First-principles data

- Au₃PtMg₄ (space group P4/mmm, No. 123): DFT (r2SCAN) absorption of a small sphere in water (400 to 700 nm) 12 μm²/μm³, absorption of a small sphere in water (700 to 1350 nm) 2.1 μm²/μm³
- La₂CF (space group R3̄m, No. 166): DFT (r2SCAN) colour CIELAB (L*) 54, colour CIELAB (a*) -3, colour CIELAB (b*) -2, colour CIELAB (C*) 4
- Sb₃O₄Cl (space group P2/c, No. 13), holes: HSE06+SOC Seebeck coefficient at 600 K (doping 1e+18 per cm³) 759 μV/K, Seebeck coefficient at 600 K (doping 1e+19 per cm³) 561 μV/K, Seebeck coefficient at 600 K (doping 1e+20 per cm³) 363 μV/K, Seebeck coefficient at 600 K (doping 1e+21 per cm³) 166 μV/K
- Au₃TlO₆ (space group C2/m, No. 12): r2SCAN+rVV10 hole mass (at 8° from the normal to the ab plane) 1.0 m_e, hole mass (at 8° from a) 1.4 m_e, hole mass (along b) 1.7 m_e